Simulation summary

| Crystal | Symmetry | Theory | Electronic contribution to the dielectric constant | Refractive index n | Birefringence Δn | Reflectance in the transparent region below the gap | Electronic polarizability [Å³ per formula unit] |
|---|---|---|---|---|---|---|---|
| KNaLaNbO5 | P4/nmm, no. 129 | HSE06 | 3.24 | 1.80 | 0.054 | 0.082 | 14.2 |
| BaGaON | Pca2_1, no. 29 | HSE06 | 4.41 | 2.10 | 0.062 | 0.126 | 8.21 |
| CaFe3Si4O12 | C2, no. 5 | HSE06 | 3.09 | 1.76 | 0.036 | 0.075 | 21.9 |
| SrAl2O(BO3)2 | R32 | HSE06 | 2.31 | 1.52 | 0.068 | 0.043 | 12.2 |
| BaLaMgRuO6 | I-4, no. 82 | HSE06 | 5.01 | 2.24 | 0.022 | 0.146 | 17.3 |